With RPBE, we obtain for La2Pt7Al12 in P-6 (remark: +2.90 eV on another face) a ΔE_C (RPBE) of 2.058 eV.
Calculations on the (010) facet of DyPdGa2 in Cmcm with RPBE yield a ΔE_C (RPBE) of 2.381 eV, a RPBE-calculated adsorption energy E_ads for CH3 of 0.87 eV and a RPBE adsorption energy of C relative to that of CH3 of 1.51 eV.